Calculated properties

Ag16Cd7Mn2Sn7Te24S6I2 in Cm, no. 8 by r2SCAN meta-GGA => volume 32.0 Å³/atom
MoNiP8 in P-31c by r2SCAN meta-GGA => colour CIELAB (L*) 76, colour CIELAB (a*) 1, colour CIELAB (b*) 1, colour CIELAB (C*) 2